[r²SCAN+rVV10] SiO2–B2O3 glass (80.2 mol% SiO2, 19.8 mol% B2O3) (remark: a learned potential made the glass): harmonic heat capacity (100 K) = 0.283 J/(g K), harmonic heat capacity (150 K) = 0.433 J/(g K), harmonic heat capacity (200 K) = 0.563 J/(g K), harmonic heat capacity (250 K) = 0.675 J/(g K), harmonic heat capacity (300 K) = 0.771 J/(g K), harmonic heat capacity (400 K) = 0.923 J/(g K)
[r²SCAN+rVV10] Hf0.95Si0.05O0.8N0.8 glass (remark: a learned potential made the glass): harmonic heat capacity (100 K) = 0.108 J/(g K), harmonic heat capacity (150 K) = 0.157 J/(g K), harmonic heat capacity (200 K) = 0.196 J/(g K), harmonic heat capacity (250 K) = 0.226 J/(g K), harmonic heat capacity (300 K) = 0.248 J/(g K), harmonic heat capacity (400 K) = 0.278 J/(g K)